Cu3PS4 in P-43m / r2SCAN meta-GGA / orbital-resolved DOS at EF for Cu 3d (eV⁻¹ per Cu atom): 0.023 / orbital-resolved DOS at EF for P 3p (eV⁻¹ per P atom): 0.00 / orbital-resolved DOS at EF for S 3p (eV⁻¹ per S atom): 0.018
Cu2SiSe3 in Cmc21 / r2SCAN meta-GGA / DOS effective mass md* of the conduction band: 0.16 m_e / effective density of states for electrons at T = 300 K: 1.6e+18 per cm³ / energy offset of the second conduction band from the first: 0.58 eV / mh*: 0.78 m_e / density of states effective mass of holes: 1.2 m_e / effective valence band density of states (300 K): 3.4e+19 per cm³
YAlO3 in R-3c, p-type conduction / HSE06 with spin–orbit coupling / Seebeck coefficient S at T = 300 K and doping concentration 1e+18 cm⁻³: 555 uV/K / Seebeck coefficient S at T = 300 K and doping concentration 1e+19 cm⁻³: 359 uV/K / Seebeck coefficient S at T = 300 K and doping concentration 1e+20 cm⁻³: 185 uV/K / Seebeck coefficient S at T = 300 K and doping concentration 1e+21 cm⁻³: 106 uV/K
C40 TaGe2 / r2SCAN meta-GGA / average linear TEC at T = 1000 K: 10.1 10⁻⁶/K / average linear TEC at T = 1300 K: 10.1 10⁻⁶/K
Ag8BiSe6 in R-3 / r2SCAN meta-GGA / ε1 at 633 nm: 15 / imaginary part of the dielectric constant at a wavelength of 633 nm: 6.2
YFe3Ga2 in P6/mmm / r2SCAN meta-GGA / Y local moment: -0.38 μB / Fe local moment: 2.48 μB / Ga local moment: -0.12 μB
Y(SO4)(OH) in P21/c, (011) slab, top layer O (out of SO), then O (out of YO), half a plane of H, Y (out of YO), 2 O, S (out of SO) and 2 O, from the bulk band edges / r2SCAN meta-GGA / E_vac − E_VBM: 7.63 eV
Zn2SiTe4 in I-42m, p-type conduction / HSE06 with spin–orbit coupling / Seebeck coefficient S at T = 300 K and doping concentration 1e+18 cm⁻³: 516 uV/K / Seebeck coefficient S at T = 300 K and doping concentration 1e+19 cm⁻³: 320 uV/K / Seebeck coefficient S at T = 300 K and doping concentration 1e+20 cm⁻³: 141 uV/K / Seebeck coefficient S at T = 300 K and doping concentration 1e+21 cm⁻³: 41 uV/K
KNaRuCl6 in P-31c / r²SCAN+rVV10 / electric field gradient Vzz at K: -0.43 ×10²¹ V/m² / electric field gradient asymmetry η at the potassium nucleus: 0.55 / magnitude of CQ(K): 0.632 MHz / highest K NQR frequency: 0.332 MHz / electric field gradient Vzz at Na: 0.42 ×10²¹ V/m² / electric field gradient asymmetry η at the sodium nucleus: 0.13
HfZr4TiN6 in P3m1, point defect O_N (site 1 of 6), 1 in 18 / BEEF-vdW / electronic DOS in a window of about ±0.4 eV centered on the Fermi energy: 0.354 states/eV per atom
Zr2TiTe6 in C2/m, (10-1) slab, top layer Te, then Zr / r²SCAN+rVV10 / workfunction: 5.08 eV
cubic diamond (C), point defect S_C / HSE06 hybrid DFT / ε(+2/+1) − Ev: 2.47 eV / Ec − ε(+2/+1): 2.84 eV / ε(+1/0) − Ev: 3.76 eV / Ec − ε(+1/0): 1.54 eV / ε(0/−1) − Ev: 5.21 eV / Ec − ε(0/−1): 0.09 eV